Computed values

With r2SCAN, we obtain for ZrFe3Ge2 in P63/mmc, #194 an unscreened plasma energy of the conduction electrons of 3.36 eV, a lowest unscreened intraband plasma energy over electric-field directions of 2.91 eV, a lowest plasmon energy of 17.97 eV, a −Re(ε)/Im(ε) at a wavelength of 633 nm of 0.23, an opaque-surface solar absorptance α_sol of 43 % and a daylight transmission at 10 nm thickness of 26 %.

Calculations on ordered BaZn2Sn0.5Ge1.5 in P-4m2, #115 with r2SCAN yield an unscreened plasma energy of the conduction electrons of 4.60 eV, a lowest unscreened intraband plasma energy over electric-field directions of 1.27 eV, a lowest plasmon energy of 12.15 eV, an opaque-surface solar absorptance α_sol of 44 %, a daylight transmission at 10 nm thickness of 20 % and a hyperbolic window width of 0.43 eV.

Calculations on TiTa2V2B6 in Cmmm, #65 with r2SCAN yield an unscreened plasma energy of the conduction electrons of 3.54 eV, a lowest unscreened intraband plasma energy over electric-field directions of 3.27 eV, a lowest plasmon energy of 23.33 eV, an opaque-surface solar absorptance α_sol of 43 %, a daylight transmission at 10 nm thickness of 25 % and a hyperbolic window width of 0.00 eV.

With r2SCAN, we obtain for NiAsTe in Pmn21, #31 an unscreened plasma energy of the conduction electrons of 4.61 eV, a lowest unscreened intraband plasma energy over electric-field directions of 4.16 eV, a lowest plasmon energy of 6.23 eV, an opaque-surface solar absorptance α_sol of 42 %, a daylight transmission at 10 nm thickness of 18 % and a hyperbolic window width of 0.00 eV.

With r2SCAN, we obtain for Rh6PdPt in C2/m, #12 an unscreened plasma energy of the conduction electrons of 6.73 eV, a lowest unscreened intraband plasma energy over electric-field directions of 6.41 eV, a lowest plasmon energy of 8.65 eV, a −Re(ε)/Im(ε) at a wavelength of 633 nm of 1.2, an opaque-surface solar absorptance α_sol of 16 % and a daylight transmission at 10 nm thickness of 11 %.

With r2SCAN, we obtain for ordered Hf0.25Zr0.5Ti0.25 in I-4m2, #119 an unscreened plasma energy of the conduction electrons of 4.65 eV, a lowest unscreened intraband plasma energy over electric-field directions of 4.56 eV, a lowest plasmon energy of 8.40 eV, a −Re(ε)/Im(ε) at a wavelength of 633 nm of 0.26, an opaque-surface solar absorptance α_sol of 37 % and a daylight transmission at 10 nm thickness of 25 %.

With r2SCAN, we obtain for Sr4Ir2Zn3 in C2/m, #12 an unscreened plasma energy of the conduction electrons of 2.73 eV, a lowest unscreened intraband plasma energy over electric-field directions of 2.21 eV, a lowest plasmon energy of 8.16 eV, a −Re(ε)/Im(ε) at a wavelength of 633 nm of 0.23, an opaque-surface solar absorptance α_sol of 46 % and a daylight transmission at 10 nm thickness of 42 %.

With r2SCAN, we obtain for ScCo2Ga in Fm-3m, #225 an unscreened plasma energy of the conduction electrons of 3.53 eV, a lowest plasmon energy of 15.57 eV, an opaque-surface solar absorptance α_sol of 47 %, a daylight transmission at 10 nm thickness of 22 % and a ⟨ε_2^inter⟩ (800–2500 nm) of 24.

Calculations on Mg3PdCu in Cmcm with r2SCAN yield an unscreened plasma energy of the conduction electrons of 7.27 eV, a lowest unscreened intraband plasma energy over electric-field directions of 6.89 eV, a lowest plasmon energy of 11.67 eV, a −Re(ε)/Im(ε) at a wavelength of 633 nm of 1.0, an opaque-surface solar absorptance α_sol of 21 % and a daylight transmission at 10 nm thickness of 31 %.

With r2SCAN, we obtain for Nb6CrRh in I4/mmm, #139 an unscreened plasma energy of the conduction electrons of 5.35 eV, a lowest unscreened intraband plasma energy over electric-field directions of 4.11 eV, a lowest plasmon energy of 11.54 eV, a −Re(ε)/Im(ε) at a wavelength of 633 nm of 0.44, an opaque-surface solar absorptance α_sol of 31 % and a daylight transmission at 10 nm thickness of 17 %.

Calculations on LaSc4Au5 in P4/mmm, #123 with r2SCAN yield an unscreened plasma energy of the conduction electrons of 4.66 eV, a lowest unscreened intraband plasma energy over electric-field directions of 2.31 eV, a lowest plasmon energy of 11.82 eV, a −Re(ε)/Im(ε) at a wavelength of 633 nm of 0.32, an opaque-surface solar absorptance α_sol of 40 % and a daylight transmission at 10 nm thickness of 45 %.

Calculations on CaTa6C3S6 in C2/m, #12 with r2SCAN yield an unscreened plasma energy of the conduction electrons of 4.07 eV, a lowest unscreened intraband plasma energy over electric-field directions of 0.57 eV, a lowest plasmon energy of 1.78 eV, a transparency bandwidth above the plasmon resonance of 0.00 eV, an opaque-surface solar absorptance α_sol of 54 % and a daylight transmission at 10 nm thickness of 58 %.

With r2SCAN, we obtain for Ti3Ru2 in P4/mmm, #123 an unscreened plasma energy of the conduction electrons of 3.51 eV, a lowest unscreened intraband plasma energy over electric-field directions of 2.64 eV, a lowest plasmon energy of 10.43 eV, an opaque-surface solar absorptance α_sol of 43 %, a daylight transmission at 10 nm thickness of 12 % and a hyperbolic window width of 0.00 eV.

Calculations on MgIn2Bi in P4/mmm, #123 with r²SCAN+rVV10 yield an unscreened plasma energy of the conduction electrons of 7.66 eV, a lowest plasmon energy of 11.73 eV, a −Re(ε)/Im(ε) at a wavelength of 633 nm of 0.67, an opaque-surface solar absorptance α_sol of 23 %, a daylight transmission at 10 nm thickness of 14 % and a hyperbolic window width of 0.00 eV.

Calculations on TiPdAuZn in F-43m, #216 with r2SCAN yield an unscreened plasma energy of the conduction electrons of 4.72 eV, a lowest plasmon energy of 11.75 eV, an opaque-surface solar absorptance α_sol of 43 %, a daylight transmission at 10 nm thickness of 29 % and a ⟨ε_2^inter⟩ (800–2500 nm) of 32.

With r2SCAN, we obtain for Sc3Ir2In3 in P-62m, #189 an unscreened plasma energy of the conduction electrons of 4.64 eV, a lowest unscreened intraband plasma energy over electric-field directions of 4.00 eV, a lowest plasmon energy of 13.11 eV, a −Re(ε)/Im(ε) at a wavelength of 633 nm of 0.13, an opaque-surface solar absorptance α_sol of 37 % and a daylight transmission at 10 nm thickness of 25 %.

With r2SCAN, we obtain for Pd2Cu2Au5 in P-1, #2 an unscreened plasma energy of the conduction electrons of 6.68 eV, a lowest unscreened intraband plasma energy over electric-field directions of 5.79 eV, a −Re(ε)/Im(ε) at a wavelength of 633 nm of 0.62, an opaque-surface solar absorptance α_sol of 31 %, a daylight transmission at 10 nm thickness of 32 % and a hyperbolic window width of 0.00 eV.

With r2SCAN, we obtain for CrIrAl2 in Fm-3m, #225 an unscreened plasma energy of the conduction electrons of 3.85 eV, a lowest plasmon energy of 20.91 eV, an opaque-surface solar absorptance α_sol of 54 %, a daylight transmission at 10 nm thickness of 37 % and a ⟨ε_2^inter⟩ (800–2500 nm) of 18.

With r2SCAN, we obtain for Fe2Ge in P-62m, #189 an unscreened plasma energy of the conduction electrons of 3.35 eV, a lowest unscreened intraband plasma energy over electric-field directions of 3.10 eV, a lowest plasmon energy of 20.59 eV, a −Re(ε)/Im(ε) at a wavelength of 633 nm of 0.28, an opaque-surface solar absorptance α_sol of 39 % and a daylight transmission at 10 nm thickness of 23 %.

With r2SCAN, we obtain for Sr2Pd5Ag5 in Pmmm, #47 an unscreened plasma energy of the conduction electrons of 4.31 eV, a lowest unscreened intraband plasma energy over electric-field directions of 3.77 eV, a lowest plasmon energy of 7.20 eV, a −Re(ε)/Im(ε) at a wavelength of 633 nm of 0.23, an opaque-surface solar absorptance α_sol of 42 % and a daylight transmission at 10 nm thickness of 27 %.

With r²SCAN+rVV10, we obtain for Sr3YTe4 in Cmmm an unscreened plasma energy of the conduction electrons of 2.92 eV, a lowest unscreened intraband plasma energy over electric-field directions of 2.79 eV, a lowest plasmon energy of 1.24 eV, a transparency bandwidth above the plasmon resonance of 1.71 eV, an opaque-surface solar absorptance α_sol of 75 % and a daylight transmission at 10 nm thickness of 89 %.

With r2SCAN, we obtain for La2AgAu in Pmc21 an unscreened plasma energy of the conduction electrons of 2.46 eV, a lowest unscreened intraband plasma energy over electric-field directions of 2.23 eV, a lowest plasmon energy of 11.02 eV, a −Re(ε)/Im(ε) at a wavelength of 633 nm of 0.61, an opaque-surface solar absorptance α_sol of 39 % and a daylight transmission at 10 nm thickness of 39 %.

Calculations on Zr4PtAl in I422 with r2SCAN yield an unscreened plasma energy of the conduction electrons of 2.60 eV, a lowest unscreened intraband plasma energy over electric-field directions of 1.90 eV, a lowest plasmon energy of 16.22 eV, a −Re(ε)/Im(ε) at a wavelength of 633 nm of 0.47, an opaque-surface solar absorptance α_sol of 35 % and a daylight transmission at 10 nm thickness of 27 %.

With r2SCAN, we obtain for Sr2MgIn2 in C2/m an unscreened plasma energy of the conduction electrons of 3.06 eV, a lowest unscreened intraband plasma energy over electric-field directions of 2.69 eV, a lowest plasmon energy of 10.48 eV, a −Re(ε)/Im(ε) at a wavelength of 633 nm of 0.39, an opaque-surface solar absorptance α_sol of 43 % and a daylight transmission at 10 nm thickness of 35 %.

Calculations on BaMg4Sn8 in I4/mmm, #139 with r2SCAN yield an unscreened plasma energy of the conduction electrons of 5.25 eV, a lowest unscreened intraband plasma energy over electric-field directions of 5.19 eV, a lowest plasmon energy of 12.33 eV, a −Re(ε)/Im(ε) at a wavelength of 633 nm of 0.78, an opaque-surface solar absorptance α_sol of 23 % and a daylight transmission at 10 nm thickness of 15 %.

Calculations on CaRhGa in Pnma, #62 with r2SCAN yield an unscreened plasma energy of the conduction electrons of 3.62 eV, a lowest unscreened intraband plasma energy over electric-field directions of 2.36 eV, a lowest plasmon energy of 12.25 eV, a −Re(ε)/Im(ε) at a wavelength of 633 nm of 0.26, an opaque-surface solar absorptance α_sol of 41 % and a daylight transmission at 10 nm thickness of 31 %.

With r2SCAN, we obtain for Ir3Zn2Si in Cmmm, #65 an unscreened plasma energy of the conduction electrons of 5.97 eV, a lowest unscreened intraband plasma energy over electric-field directions of 5.83 eV, a lowest plasmon energy of 20.84 eV, an opaque-surface solar absorptance α_sol of 45 %, a daylight transmission at 10 nm thickness of 30 % and a hyperbolic window width of 0.00 eV.

Calculations on Mg3HfPd4 in I4/mmm, #139 with r2SCAN yield an unscreened plasma energy of the conduction electrons of 5.90 eV, a lowest unscreened intraband plasma energy over electric-field directions of 5.81 eV, a lowest plasmon energy of 11.87 eV, a −Re(ε)/Im(ε) at a wavelength of 633 nm of 0.63, an opaque-surface solar absorptance α_sol of 33 % and a daylight transmission at 10 nm thickness of 42 %.

Calculations on LaCu2Ag in Cmcm with r2SCAN yield an unscreened plasma energy of the conduction electrons of 3.83 eV, a lowest unscreened intraband plasma energy over electric-field directions of 3.58 eV, a lowest plasmon energy of 11.00 eV, a −Re(ε)/Im(ε) at a wavelength of 633 nm of 0.83, an opaque-surface solar absorptance α_sol of 34 % and a daylight transmission at 10 nm thickness of 38 %.

Calculations on RhPdZn4 in C2/m with r2SCAN yield an unscreened plasma energy of the conduction electrons of 6.74 eV, a lowest unscreened intraband plasma energy over electric-field directions of 5.00 eV, a lowest plasmon energy of 14.10 eV, a −Re(ε)/Im(ε) at a wavelength of 633 nm of 0.42, an opaque-surface solar absorptance α_sol of 34 % and a daylight transmission at 10 nm thickness of 32 %.

With r²SCAN+rVV10, we obtain for BaSnBi in Immm, #71 an unscreened plasma energy of the conduction electrons of 3.33 eV, a lowest unscreened intraband plasma energy over electric-field directions of 3.07 eV, a lowest plasmon energy of 10.50 eV, an opaque-surface solar absorptance α_sol of 51 %, a daylight transmission at 10 nm thickness of 31 % and a hyperbolic window width of 0.00 eV.

With r²SCAN+rVV10, we obtain for BaPd4Bi12 in Im-3, #204 an unscreened plasma energy of the conduction electrons of 3.94 eV, a lowest plasmon energy of 12.22 eV, a −Re(ε)/Im(ε) at a wavelength of 633 nm of 0.49, an opaque-surface solar absorptance α_sol of 34 %, a daylight transmission at 10 nm thickness of 22 % and a ⟨ε_2^inter⟩ (800–2500 nm) of 45.